Crystal & Symmetry & Case & Functional & Remark & Magnetization M [μB/atom] \\
\hline
triclinic NiTiSi$_{2}$O$_{7}$ & P1, No. 1 & - & r2SCAN+U & the magnetic order is undecided & 0.00 \\
rhombohedral Al$_{3}$VO$_{6}$ & R3, No. 146 & - & r2SCAN+U & - & 0.00 \\
BaMn2Sn2 & I4/mmm & - & r2SCAN & - & 0.00 \\
tetragonal Mg$_{4}$TiPt$_{5}$ & P4/mmm, No. 123 & - & r2SCAN & - & 0.07 \\
rhombohedral GdOF & - & - & r2SCAN & - & 0.00 \\
tetragonal MoNi$_{4}$Pt$_{3}$ & I4/mmm, No. 139 & - & r2SCAN & - & 0.00 \\
rhombohedral SmInTeSe & R3m, No. 160 & SL with (m, n) = (1, 1) & PBEsol & - & 1.37 \\
tetragonal Pr$_{2}$Fe$_{2}$O$_{3}$S$_{2}$ & I4/mmm, No. 139 & - & r2SCAN & 4f moments left out & 0.00 \\